Calculated properties

SiGeO₄ (Cmmm, orthorhombic) was studied in vdW-DF-cx, where its conventional cell volume equals 106.1 Å³, its number of atoms in the cell equals 12 and its volume per atom equals 8.845 Å³. Hf₈Te₇Se₃₂S (C2/m, monoclinic) was studied in vdW-DF-cx, where its conventional cell volume equals 2468 Å³, its number of atoms in the cell equals 96 and its volume per atom equals 25.71 Å³. Within rev-vdW-DF2, P-phase sodium niobate is found to have a conventional cell volume of 478.8 Å³ and a number of formula units Z of 8. PaCaRb₂S₄ (P2/m, monoclinic) was studied in r2SCAN+rVV10, where its conventional cell volume equals 225.1 Å³, its number of formula units Z equals 1 and its volume per atom equals 28.14 Å³.